DFT results

We ran GGA-PBEsol on MgZnHg<sub>2</sub>STe<sub>3</sub> (Amm2, #38) and found that its unit cell volume is 480.7 Å³ and its number of formula units Z is 2.
We ran r2SCAN+D4 on lutetium tritelluride (P2<sub>1</sub>, #4) and found that its unit cell volume (56 atoms) is 1896 Å³ and its volume per atom is 33.86 Å³.
When In3Ga2N5 (I-4m2) is calculated with GGA-PBEsol, the unit cell volume is 274.6 Å³ and the number of atoms in the cell is 20.
When Ir<sub>4</sub>Cu<sub>3</sub> (R3, #146) is calculated with r2SCAN meta-GGA, the volume of the conventional unit cell (hexagonal axes, 21 atoms) is 277.8 Å³ and the volume per atom is 13.23 Å³.
We ran GFN1-xTB (tight binding) on GaAlP<sub>2</sub> (P-4m2, #115) and found that its unit cell volume is 87.67 Å³, its number of atoms in the cell is 4 and its volume per atom is 21.92 Å³.
When KLi<sub>2</sub>PS<sub>4</sub> (I-42m, #121) is calculated with DFT-LDA, the volume of the conventional unit cell (Z = 2) is 318.4 Å³.
We ran vdW-DF-C09 on CdCuO<sub>2</sub> (P4/mmm, #123) and found that its cell volume is 45.67 Å³ and its number of formula units Z is 1.
When P2TeS8 (C2/m) is calculated with r2SCAN+rVV10, the volume of the unit cell is 578.8 Å³ and the number of atoms in the cell is 22.